Calculated properties

r2SCAN predicts that CoPt<sub>3</sub> (Pmmm) has a μ_0M_s of 0.64 T and a spin polarization at E<sub>F</sub> of -40 %. In experiments on CoPt3 (Pm-3m), the saturation magnetisation is 0.377 T.
r2SCAN gives Ni3VSeS3 (R3m) a μ_0M_s of 0.23 T and a spin polarization at E<sub>F</sub> of -68 %.
HSE06 gives NiIn(BO3)2 (P-1) a computed energy gap of 2.05 eV.
LDA predicts that TaAl (P6<sub>3</sub>/mmc) has a density of states N(E) averaged over approximately E<sub>F</sub> ± 0.2 eV of 0.508 states/eV per atom and an average band velocity magnitude at E<sub>F</sub> of 5.771 10⁵ m/s.
r2SCAN gives MgPd<sub>2</sub>Ga<sub>2</sub> (P4/mbm) an occupation n_4d per Pd atom of 9.4, a band center ε_4d − E<sub>F</sub> of occupied Pd states of -3.98 eV, an occupation n_4s per Ga atom of 1.2, a band center ε_4s − E<sub>F</sub> of occupied Ga states of -7.48 eV, an occupation n_4p per Ga atom of 2.5 and a band center ε_4p − E<sub>F</sub> of occupied Ga states of -3.77 eV.
r2SCAN gives BaLa2PdO5 (P4/mbm) (at 300 K) a median phonon mean free path for heat conduction of 5.8 nm, a median group speed of heat-conducting phonon modes of 2.3 km s⁻¹ and a median lifetime of heat-carrying phonons of 3.3 ps.
r2SCAN gives Mg<sub>2</sub>NiIr<sub>3</sub>Ge<sub>4</sub> (P-4m2) a volume-normalized absorption cross section of a small nanosphere in water (400–700 nm) of 20 μm²/μm³ and a volume-normalized absorption cross section of a small nanosphere in water (700–1350 nm) of 5.2 μm²/μm³.
PBEsol gives Ag<sub>12</sub>CuAu (Cmmm) (+1% [100] uniaxial strain, lateral dimensions fixed) a density of states N(E) averaged over approximately E<sub>F</sub> ± 0.4 eV of 0.265 states/eV per atom.
r2SCAN gives Fe<sub>2</sub>Ge<sub>3</sub> (Pcca) a net magnetization of 0.00 Bohr magnetons per atom.
HSE06 predicts that Bi4O4Se3 (P4/mmm) has a computed minimum direct band gap of 1.38 eV.
r2SCAN predicts that Zr2Ta (Cm) has a volume per atom of 21.5 Å^3/atom.
r2SCAN predicts that Ag<sub>2</sub>HfF<sub>8</sub> (P-3m1) has an occupation n_4d per Ag atom of 9.3, an occupied Ag 4d band centre relative to the VBM of -1.81 eV, an occupation n_5d per Hf atom of 1.4, an occupied Hf 5d band centre relative to the VBM of -3.66 eV, an occupation n_2p per F atom of 5.6 and an occupied F 2p band centre relative to the VBM of -2.60 eV.